Simulation summary

HSE12s gives the (010) surface of Sc6Te3SeS2 (space group C2/m) (17.4 Å film) a WF of 3.1 eV.